Simulation summary

We ran r²SCAN+U on the (001) surface of Sr3NiScO6 in C2/c (ending in half a plane of Ni over O, from the bulk band edges) and found that its surface ionization energy is 4.82 eV.
We ran DD-r²SCANH with spin-orbit coupling on Bi₂MgTiO₆ in R3, rhombohedral and found that its computed band gap is 4.08 eV.
We ran r2SCAN on AuOF in R-3, rhombohedral and found that its elastic constant (C11) is 73.7 GPa, its elastic constant (C12) is 39.7 GPa, its elastic constant (C13) is 29.3 GPa, its elastic constant (C33) is 37.8 GPa, its elastic constant (C44) is 20.6 GPa and its elastic constant (C14) is -13.8 GPa.
We ran r2SCAN on K₂S₂O₆ in P321, trigonal and found that its elastic constant (C11) is 26.1 GPa, its elastic constant (C12) is 10.5 GPa, its elastic constant (C13) is 8.8 GPa, its elastic constant (C33) is 28.0 GPa, its elastic constant (C44) is 13.2 GPa and its elastic constant (C14) is 0.6 GPa.